Formula; Space group; System; Functional; Remark; Result; experiment
rhombohedral Ru2SrO8(10-11) surface; R-3; outermost layer O, subsurface RuO; r²SCAN; -; azimuthally averaged tensile surface stress 0.0 N/m; -
tetragonal Zr2Hf2CN3; P4mm; -; r²SCAN; -; average DOS within approximately ±0.2 eV of the Fermi level 0.282 states/eV per atom; -
NaCr(SO4)2; C2/m; -; r²SCAN+U; -; "shortest S–O distance 1.44 Å; shortest Cr–O distance 1.95 Å; shortest Na–O distance 2.39 Å"; -
tetragonal RhTiSc; P4/nmm; -; HSE06; -; atomic volume 17.7 Å3/atom; -
orthorhombic CaBi2O7B2; Pnma; -; r²SCAN and r²SCAN+rVV10; -; static dielectric constant κ 19.3; -
monoclinic TiHfC; C2/m; -; r²SCAN; -; "shear modulus μ 66.0 GPa; elastic modulus (E) 171 GPa; Poisson's ratio ν 0.29; volumetric mass density 8.82 g/cm^3; bulk modulus (K) 136 GPa; universal anisotropy index A^U 3.3"; -
hexagonal CuY3SiS7(11-20) surface; P6_3; outermost layer Y (out of YS), subsurface Y, S (out of YS) and S, from the bulk band edges; r²SCAN; -; surface ionisation energy 4.27 eV; -
tetragonal CdO; I4/mcm; -; r²SCAN; -; "Cd RMS displacement per axis at 0 K 0.039 Å; O RMS displacement per axis at 0 K 0.060 Å"; -
CsOsTeO6; Imma; -; r²SCAN; -; atomic volume 14.8 Å3/atom; -
tetragonal La3BaAs3S; P4_2/mcm; -; r²SCAN; -; magnetic moment per atom 0.00 μB/atom; -
RbF; Fm-3m; on the lattice of CsF; PBEsol; -; "⟨ε∞⟩ 1.996; static refractive index n(0) averaged over directions 1.413; refractive index difference ne − no 0.000"; unstrained RbF (Fm-3m): electronic permittivity = 1.93 (square of refractive index), refractive index = 1.396 (at 589 nm, 298 K)
orthorhombic Pt2MgCuO6; Cmmm; -; r²SCAN+U; -; "energy above hull (E_hull) 0.0 meV/atom; volumetric mass density 8.79 g/cm^3; ΔHf (incl. SOC) -1.260 eV atom⁻¹"; -
orthorhombic TiGeSe3; Pnma; -; r²SCAN+rVV10 shifted to the HSE06 gap; -; "theoretical absorption onset energy minus bandgap 0.08 eV; photon energy at which the direct absorption coefficient reaches 10 μm⁻¹ 1.20 eV; α_direct at λ = 589 nm 46 per μm; ideal PCE at 0.5 μm absorber thickness (direct transitions only) 17.8 %"; -
tetragonal In3P2Sb; P-4m2; -; HSE06; -; theoretical Eg 0.52 eV; -
a-Si0.7Ta0.3O1.31N0.56/GaN insulator-semiconductor interface; -; -; r²SCAN with hybrid band edges; "a learned potential made the glass; this method failed a lab check: barrier for electrons"; barrier height for electrons going from GaN to Si0.7Ta0.3O1.31N0.56 1.927 eV; -
tetragonal ordered Ta1.5Nb0.5VC3; P4mm; -; SCAN+rVV10; -; average DOS within approximately ±0.4 eV of the Fermi level 0.435 states/eV per atom; -
NiGe4As2; Pnma; (201) surface, no spin; r²SCAN; -; surface energy per unit area 0.61 J/m2; -
monoclinic NH4MnCl3; P2_1/c; -; r²SCAN+U+rVV10 shifted to the HSE06 gap; -; "photon energy at which the direct absorption coefficient reaches 1 μm⁻¹ 5.36 eV; theoretical absorption onset energy minus bandgap 0.02 eV; photon energy at which the direct absorption coefficient reaches 10 μm⁻¹ 5.54 eV; α_direct at λ = 589 nm 0.00 per μm; ideal PCE at 0.5 μm absorber thickness (direct transitions only) 0.0 %"; -
Y5AgAl4; P4/mmm; -; r²SCAN; -; "unscreened plasma frequency 2.86 eV; Fermi-surface rms average of vF 3.90 ×10⁵ m/s; λ × ρ0 26.8 ×10⁻¹⁶ Ω m²; ωp,min 1.95 eV; Drude plasma energy (maximum over directions) 3.21 eV; electrical resistivity times electron mean free path (ρ·λ) for transport along the best axis 20.9 ×10⁻¹⁶ Ω m²"; -
tetragonal Al3Mn; I4/mmm; -; r²SCAN; -; bulk modulus 80 GPa; -
WMnRh2; I4/mmm; -; r²SCAN; -; "average Bader charge of W 0.77 e; average Bader charge of Mn 0.67 e; average Bader charge of Rh -0.72 e"; -
cubic RuTeSe(100) surface; P2_13; -; r²SCAN+rVV10; -; surface energy per unit area 1.21 J/m2; -
RuCoCu2Al4; P4mm; Zn substituting for Al (next to 6 Al, 4 Co and 4 Cu), 1 in 16; PBEsol+DMFT; -; "highest long-lived on-site d-electron moment in the paramagnetic (PM) phase 0.199 Bohr magnetons; maximum instantaneous local moment of a d shell 1.345 Bohr magnetons"; -
orthorhombic In2La2BaSe7; Pbam; structure from r2SCAN with the rVV10 vdW correction; evGW0; -; theoretical Eg 2.02 eV; -